compound; symmetry; case; method; remark; result
Dion–Jacobson layered perovskite CsBa₂Ta₃O₁₀; -; antisite cesium on the barium sublattice (CsBa); r²SCAN with HSE06 band edges; further charges may be stable; "zero-phonon line energy E_ZPL for capture of an electron by the defect with charge 0 2.67 eV; reorganization energy for electron capture by the q = 0 defect 1.18 eV; average vibrational quantum for electron capture by a centre of charge 0 50 meV; lower limit on the Huang–Rhys factor for electron capture by a center of charge 0 23.6; classical electron capture barrier ΔE_b (initial charge 0) 0.47 eV; vertical emission energy for radiative electron capture by the 0 state 1.50 eV"
LiLaOSe; P4/nmm; -; r²SCAN; -; m_e* 0.58 mₑ
Cs₂CdCr₄O₁₄·2H₂O; P1̄; -; r²SCAN; -; "Pugh ratio (K/G) 2.70; longitudinal acoustic velocity 3.23 km/s; transverse speed of sound 1.61 km/s; Debye sound velocity v_D 1.81 km/s; T_D 215 K; κ_min 0.57 W/m·K"
ZrCo₄Rh; F4̄3m; -; r²SCAN; -; "μ_0M_s 1.07 T; degree of spin polarisation at the Fermi energy -39 %"
C₂H₇N₃S; P2₁/c; -; r²SCAN+rVV10; -; "S 3p orbital occupancy per atom 4.5; occupied S 3p band center relative to the valence band maximum -1.25 eV"
Sr₅As₂P₆; C2/m; -; r²SCAN+rVV10; -; "F_vib including zero-point energy at 50 K 35 meV/atom; F_vib including zero-point energy at 100 K 31 meV/atom; F_vib including zero-point energy at 200 K 13 meV/atom; F_vib including zero-point energy at 298 K -16 meV/atom; F_vib including zero-point energy at 600 K -145 meV/atom; F_vib including zero-point energy at 1000 K -376 meV/atom"
SrVAsO₆; P312; -; GGA-PBEsol; -; m_e* 0.95 mₑ
Nb₄Mo₂Ga₃C₃; C2/c; -; r²SCAN; -; "mean Bader effective charge Q_B of Nb 1.32 e; mean Bader effective charge Q_B of Mo 0.77 e; mean Bader effective charge Q_B of Ga -0.54 e; mean Bader effective charge Q_B of C -1.73 e"
Ca₂Co₃O₈; P1̄; -; r²SCAN+U; -; bulk modulus 148 GPa
PaCl₅; C2/c; hole-type charge carriers; HSE06 + SOC; -; "S at carrier concentration 1e+18 cm⁻³ and T = 300 K 596 μV K⁻¹; S at carrier concentration 1e+19 cm⁻³ and T = 300 K 399 μV K⁻¹; S at carrier concentration 1e+20 cm⁻³ and T = 300 K 210 μV K⁻¹"
BaZnPb₂; I4/mmm; +0.5% uniaxial strain along [110]; GGA-PBEsol; -; "N(E) within ~0.2 eV of E_F 0.475 states/eV per atom; elastic strain energy 0.084 meV/atom; uniaxial stress (+ tensile, − compressive) 0.228 GPa"
Bi₇O₅F₁₁; C2; -; r²SCAN; -; "electron effective mass along the b axis 0.70 mₑ; m_e* (18° from [100]) 0.89 mₑ; effective electron mass at 18° to the ab-plane normal 2.7 mₑ"